[DFT-PBEsol] Co2BeAl (Fm-3m): total spin moment per formula unit = 0.00 μB
[DFT-PBEsol] AlFeO3 (R-3c) (remark: another spin order may be lower): total magnetic moment per formula unit = 1.0 μB
[DFT-r2SCAN] BaGe2 (P42/mmc): net magnetic moment = 0.00 μB/formula unit
[DFT-PBE] ZrIr (P63/mmc): net magnetic moment = 0.00 μB per formula unit
[DFT-r2SCAN] CaSi2 (Cmmm): total magnetic moment = 0.00 μB per formula unit
[DFT-r2SCAN] NiPdGe (P-62m): magnetic moment = 0.00 μB/formula unit
[r²SCAN+U] ZnNiGe2O6 (P21/c): total spin moment per formula unit = 0.00 μB
[DFT-PBEsol] Co2Ti3O8 (C2/m) (remark: another spin order may be lower): total magnetic moment = 6.00 μB per formula unit
[DFT-r2SCAN] Sc3Mn2IrSn2Ge (Pm) (remark: another spin order may be lower): magnetic moment = 7.47 μB/formula unit
[r²SCAN+rVV10] NaBiSe2 (R-3m): total spin moment = 0.00 μB per formula unit
[PBE0] K2NaInF6 (Fm-3m): magnetic moment = 0.00 μB/formula unit
[DFT-HSE06] InAlO3 (C2/m): magnetic moment = 0.00 μB/formula unit
[r²SCAN+rVV10] YScTe3 (P2/m): net magnetisation per formula unit = 0.00 μB
[DFT-r2SCAN] Ge2WN4 (P63/mmc): magnetic moment = 0.00 μB/formula unit
[DFT-r2SCAN] PbMg3Ti4O12 (Im-3): magnetic moment = 0.00 μB/formula unit
[DFT-PBE] CsH4IF4 (I-4): net magnetic moment = 0.00 μB per formula unit
[B3LYP] La5Ge3 (P63/mcm): total spin moment = 0.00 μB/formula unit
[r²SCAN+rVV10] As2TeSe2 (R3m): magnetic moment = 0.00 μB per formula unit
[DFT-r2SCAN] La15GdO24 (C2): total moment μ_tot = 7.00 μB per formula unit
[DFT-r2SCAN] Nb5Te4 (I4/m): magnetic moment = 0.00 μB/formula unit
[DFT-r2SCAN] MnCoB (Ima2): total magnetic moment = 4.1 μB/formula unit
[DFT-r2SCAN] KNaGdTaO5 (P4/nmm) (remark: the magnetic order is undecided): magnetic moment per formula unit = 7.00 μB
[r²SCAN+rVV10] NaGaSe2 (I4/mcm): net magnetisation per formula unit = 0.00 μB
[DFT-PBE] D03 Fe3Co: total spin moment = 9.30 μB per formula unit